Calculated properties

1. cesium rubidium hafnium chloride (CsRbHfCl₆) in F4̄3m: SG4 E_f -1.97 eV/atom
2. W₃Ni₃SiP₂ in P6̄2m: r2SCAN meta-GGA E_f -0.34 eV/atom
3. CaRhPt in Imma: r2SCAN meta-GGA E_f -0.79 eV/atom
4. HgSiSe in P3m1: DFT-LDA (remark: doubtful: it includes the strain energy of another functional's geometry) E_f 0.00 eV/atom
5. ordered CdSe₀.₅S₀.₅ in I4̄2d: r2SCAN+rVV10 E_f -0.75 eV/atom
6. lanthanum indium selenide (LaInSe₃) in Pnma: r2SCAN+rVV10 E_f -1.50 eV/atom
7. Ti2Fe3S4 in Cm: r2SCAN meta-GGA (remark: doubtful) E_f -0.84 eV/atom
8. rubidium potassium protactinium iodide (RbK₂PaI₈) in P2/m: r2SCAN+rVV10 E_f -1.31 eV/atom
9. AgSbH₄F₂ in I4/mmm: DFT (PBEsol) E_f -0.42 eV/atom
10. BaSiN2 in Pnma: r2SCAN meta-GGA E_f -1.28 eV/atom
11. Y₃Ag₂Ga₃ intermetallic in Cmcm: r2SCAN meta-GGA E_f -0.59 eV/atom
12. lithium calcium iron nitride (LiCaFeN₂) in P3m1: r2SCAN meta-GGA E_f -0.65 eV/atom
13. CeFeSi2 in P-1: r2SCAN meta-GGA E_f -0.59 eV/atom
14. ordered Cs₀.₅Rb₀.₅Te in Pmc2₁: DFT (PBEsol) E_f -0.84 eV/atom
15. C₁₇H₁₇N₃O₂S in P2₁: r2SCAN+rVV10 E_f -0.04 eV/atom
16. Zr2N2S in I4/mmm: WC E_f -1.77 eV/atom
17. CaCuGeO₄·H₂O in P2₁/c: r2SCAN meta-GGA E_f -1.75 eV/atom
18. Li₂CdGeSe₂Te₂ in C2: optB86b-vdW (remark: doubtful: it includes the strain energy of another functional's geometry) E_f -0.60 eV/atom
19. CuGeNbO₅ in P3, non-spin-polarized: r2SCAN meta-GGA E_f -1.97 eV/atom
20. rubidium zinc oxide (Rb₂Zn₂O₃) in P2₁/c: r2SCAN meta-GGA E_f -1.44 eV/atom
21. Y₄RuCd intermetallic in F4̄3m: r2SCAN meta-GGA E_f -0.33 eV/atom
22. stannite Cu2HgSnSe4 in I-42m: PET-MAD-S 1.6 (machine-learned potential) E_f -0.33 eV/atom
23. thallium dysprosium telluride (TlDyTe₂) in R3̄m: r2SCAN+rVV10 E_f -1.24 eV/atom
24. tantalum telluride (Ta₂Te₅) in P2₁/m: r2SCAN+rVV10 E_f -0.36 eV/atom
25. La₆C₂NCl₃ in C2/m: r2SCAN meta-GGA E_f -1.47 eV/atom
26. Ga2PBi in I-42d: r2SCAN meta-GGA E_f -0.21 eV/atom
27. ordered Ba₀.₆Sr₀.₄TiO₃ in C2/m: revPBE E_f -2.93 eV/atom
28. Cu2MnSn in Fm-3m: r2SCAN meta-GGA E_f 0.01 eV/atom
29. SrZnSn in P63/mmc: DFT (PBEsol) E_f -0.54 eV/atom
30. chromium zirconium tantalum oxide (Cr₂ZrTaO₈) in Cmmm: r2SCAN meta-GGA E_f -2.83 eV/atom
31. LiAgMgSiS₄ in Pc: r2SCANh E_f -1.10 eV/atom
32. Cs3RbK2As2 in P3m1: HSE06 hybrid DFT E_f -0.33 eV/atom